Simulation summary

[r2SCAN+U+rVV10] monoclinic RbZnNiCl6 in C2: energy above hull = 112 meV/atom, density = 2.92 g/cm³
[r2SCAN+rVV10 and HSE06] orthorhombic CoC4N2H4Cl2 in Cmmm: strongest infrared line = 1437 cm-1, strongest infrared line's intensity = 280 km/mol, total infrared intensity = 943 km/mol, highest polar longitudinal frequency = 3232 cm-1
[DFT (r2SCAN)] Ti8Bi9 in P4/nmm: magnetic moment = 0.00 μB/atom
[r2SCAN+rVV10] C10H6Br2O2 in P21/c: energy above hull = 286 meV/atom, cohesive energy = 5.12 eV/atom, density = 2.20 g/cm³
[DFT (r2SCAN)] orthorhombic V2Pt in Fmmm: formation energy = -0.38 eV/atom
[r2SCAN+rVV10] cubic CuS2(100)/orthorhombic PbZrO3(001) junction (remark: this method failed a lab check: work of separation): work of separation = 0.663 J/m²
[r2SCAN (on a learned potential's structures, which DFT didn't relax again where its forces were small, with any size correction from that potential's own relaxations)] orthorhombic Sr2Ga2O5 in Pbca (remark: here with no correction for the supercell's size): migration barrier for interstitial H in all three directions = 0.939 eV
[r2SCAN+U] orthorhombic ZnFeRhO4 in Imma, 600 K: frequency below which heat is carried in 100 nm grains (50%) = 86 cm-1, frequency below which heat is carried in 100 nm grains (90%) = 238 cm-1
[r2SCAN+rVV10 shifted to the HSE06 gap] CsCdNpTe3 in Cmcm: refractive index at long wavelengths = 2.54, electronic permittivity = 6.44, refractive index at 589 nm = 2.82, birefringence at long wavelengths = 0.257, birefringence at 589 nm = 0.530, onset of direct absorption at 1 per μm = 1.83 eV
[vdW-DF2] monoclinic CuNi3Sn2Sb in Cm, neutral Cu monovacancy (VCu), 35-atom supercell, referenced to the pure elements (remark: doubtful: it includes the strain energy of another functional's geometry): formation energy = -0.08 eV
[DFT (r2SCAN)] tetragonal FeRh4Zn2In in P4/mmm: interband ε2 (0.5 eV) = 29, interband ε2 (0.75 eV) = 24, interband ε2 (1 eV) = 25, interband ε2 (1.25 eV) = 27, interband ε2 (1.5 eV) = 25, interband ε2 (2 eV) = 24
[DFT (r2SCAN)] vacancy-ordered double perovskite Cs2HfBr6 in Fm-3m: shear modulus = 6 GPa, Young's modulus = 16 GPa